* Al1 Ga6 Mg1 (space group P4/mmm): r2SCAN interband ε2 (3 eV) 15, interband ε2 (5 eV) 3.3
* B1 Mg1 Pd3 (space group P4/mbm): r2SCAN interband ε2 (3 eV) 11, interband ε2 (5 eV) 5.7
* Cu4 Ge4 Sc1 Y2 (space group Immm): r2SCAN interband ε2 (0.5 eV) 35, interband ε2 (0.75 eV) 22, interband ε2 (1 eV) 16, interband ε2 (1.25 eV) 15, interband ε2 (1.5 eV) 20, interband ε2 (2 eV) 19
* Lu1 Pd1 Zn1 (space group P$\bar{6}$2m): r2SCAN interband ε2 (3 eV) 9.2, interband ε2 (5 eV) 5.2
* Ga2 Mg5 Sn2 (space group Cmce): r2SCAN interband ε2 (3 eV) 12, interband ε2 (5 eV) 2.9
* Y3 Zr4 (space group P6$_{3}$/m): r2SCAN interband ε2 (3 eV) 13, interband ε2 (5 eV) 5.8
* Ba4 C5 Rh3 (space group C2/m): r2SCAN interband ε2 (3 eV) 8.1, interband ε2 (5 eV) 4.0
* Co2 La1 Ti2 (space group I4/mmm): r2SCAN interband ε2 (0.5 eV) 56, interband ε2 (0.75 eV) 38, interband ε2 (1 eV) 35, interband ε2 (1.25 eV) 32, interband ε2 (1.5 eV) 34, interband ε2 (2 eV) 25